DFT results

When the (100) face of CoNb$_{4}$Si in P4/mcc (without spin polarization) is calculated with PBEsol, the surface energy σ is 2.89 J/m^2.
We ran r2SCAN on the (10$\bar{1}$0) face of SnIrEr in P$\bar{6}$2m and found that its E$_{vac}$ − E$_{F}$ is 3.67 eV.
We ran r2SCAN on Pt$_{2}$YbSi in Pnma and found that its mean atoms-in-molecules (AIM) basin volume for Yb is 14.2 Å^3, its mean atoms-in-molecules (AIM) basin volume for Pt is 21.6 Å^3 and its mean atoms-in-molecules (AIM) basin volume for Si is 11.5 Å^3.
We ran r²SCAN+rVV10 on non-crystalline In$_{2}$O$_{3}$-Ga$_{2}$O$_{3}$-SnO$_{2}$ (37.4 mol% SnO$_{2}$ and 24.4 mol% Ga$_{2}$O$_{3}$, balance In$_{2}$O$_{3}$) (remark: a learned potential made the glass) and found that its amorphous limit of thermal conductivity (Cahill–Pohl) at 300 K is 0.96 W m-1 K-1, its Cahill–Pohl κ$_{min}$ in the high-temperature limit is 1.1 W m-1 K-1, its longitudinal elastic wave speed is 5.20 km/s and its S-wave velocity is 2.67 km/s.
We ran r²SCAN+rVV10 on SnGa$_{4}$Sb$_{2}$Te in I$\bar{4}$2m and found that its vibrational contribution to the free energy at 50 K is 25 meV atom⁻¹, its vibrational contribution to the free energy at 100 K is 19 meV atom⁻¹, its vibrational contribution to the free energy at 200 K is -5 meV atom⁻¹, its vibrational contribution to the free energy at 298 K is -40 meV atom⁻¹, its vibrational contribution to the free energy at 600 K is -192 meV atom⁻¹ and its vibrational contribution to the free energy at 1000 K is -453 meV atom⁻¹.
When SnZrSe$_{4}$ in P2/m is calculated with HSE06, the theoretical energy band gap is 0.00 eV.
We ran r2SCAN on AuCuCa in C2/m and found that its hyperbolic window width is 0.00 eV and its mean interband ε″ (800–2500 nm) is 27.
We ran r2SCAN on ZrY$_{2}$P$_{3}$ in I4/mmm and found that its N(E$_{F}$) is 0.25 per eV per atom.
We ran r2SCAN on cubic SrCl$_{2}$ (+2.4% biaxial (111) strain at constant perpendicular cell length) and found that its total energy per atom referenced to zero strain is 6.741 meV atom⁻¹ and its mean in-plane stress σ$_{∥}$ (positive = tensile) is 1.748 GPa.
We ran r2SCAN on PtPd$_{6}$Rh in P4/mmm (remark: metallic, and in good metals electrons carry most of the heat) and found that its B/G ratio is 2.88, its P-wave velocity V$_{P}$ is 4.71 km/s, its transverse elastic wave velocity v$_{t}$ is 2.29 km/s, its average speed of sound is 2.57 km/s, its Debye temperature T$_{D}$ is 312 K and its minimum phonon thermal conductivity is 0.85 W m-1 K-1.
We ran r2SCAN on ordered CuGa$_{0.5}$Al$_{0.5}$Se$_{2}$ in I$\bar{4}$ and found that its elastic modulus c$_{16}$ is -0.2 GPa.
We ran r²SCAN+rVV10 on C22H24Eu2O16 in P-1 and found that its fully spin-polarised energy range at the top of the valence band is 0.04 eV and its energy of the other spin channel's band edge above the conduction band minimum is 3.28 eV.
We ran r2SCAN on the B$_\text{Ga}$-V$_\text{N}$ associate in GaN and found that its complex binding energy (positive = bound) for B$_\text{Ga}$[0] + V$_\text{N}$[3+] ⇌ (B$_\text{Ga}$–V$_\text{N}$)[3+] is 1.53 eV and its complex binding energy (positive = bound) for B$_\text{Ga}$[0] + V$_\text{N}$[+] ⇌ (B$_\text{Ga}$–V$_\text{N}$)[+] is 0.94 eV.
We ran r2SCAN on Sn$_{3}$InPd$_{12}$ in P4/mmm and found that its theoretical SOC-corrected band gap is 0.00 eV.
When GaNi$_{4}$Zr$_{2}$Sb in P$\bar{3}$m1 is calculated with MACE-MPA-0 (machine-learned potential), the min. optical phonon freq. at Γ (imag. as negative) is 100.2 cm⁻¹.
We ran r²SCAN+rVV10 on C$_{8}$H$_{9}$NO$_{6}$ in Pc and found that its m$_{h}$* along b is 2.0 m0 and its hole eff. mass (a direction) is 3.8 m0.
We ran r2SCAN on Pt$_{2}$PdAgO$_{6}$ in Cmmm and found that its theoretical SOC-corrected band gap is 0.00 eV.
We ran r2SCAN on Pt$_{4}$PdBa$_{2}$As$_{3}$ in P$\bar{4}$m2 and found that its total DOS at the Fermi energy calculated with SOC is 0.52 per eV per atom.
When a substitutionally disordered alloy of Ge$_{x}$Sn$_{1-x}$S (x = 0.625) in Pnma is calculated with r²SCAN+rVV10, the heat of formation is -0.36 eV per atom.
We ran the RPA on the spins' coupling (on r²SCAN+U's orbitals) on CrCuF$_{8}$ in Cmcm and found that its RPA ferromagnetic stabilization energy is -58 meV per magnetic atom.
When Au$_{4}$CuMg$_{2}$Ca in R$\bar{3}$m is calculated with r2SCAN, the real part of the dielectric function at 633 nm is -18 and the imaginary dielectric function ε$_{2}$(633 nm) is 14.
We ran r2SCAN on Cu$_{3}$PdSr$_{2}$As$_{4}$ in P$\bar{4}$m2 and found that its shear modulus is 34.8 GPa, its Young modulus is 91.8 GPa, its Poisson coefficient is 0.32, its D$_{calc}$ is 6.77 g/cm^3, its bulk modulus under hydrostatic loading is 85.3 GPa and its universal anisotropy index A^U is 0.25.
We ran r2SCAN on GaNi$_{4}$Yb in Cmmm and found that its number of electrons in occupied 5d states per Yb atom is 2.2, its centroid of the occupied Yb 5d PDOS (E$_{F}$ = 0) is -3.31 eV, its number of electrons in occupied 4f states per Yb atom is 13.5, its centroid of the occupied Yb 4f PDOS (E$_{F}$ = 0) is -0.93 eV, its number of electrons in occupied 3d states per Ni atom is 8.9 and its centroid of the occupied Ni 3d PDOS (E$_{F}$ = 0) is -1.80 eV.
When monoclinic BaMgB₂O₅ in C2 (+1% biaxial (100) strain at constant perpendicular cell length) is calculated with HSE06+BSE, the binding energy of the lowest zero-momentum exciton is 0.918 eV, the lowest dipole-allowed exciton energy is 5.418 eV and the refractive index at 589 nm including excitonic effects is 1.740.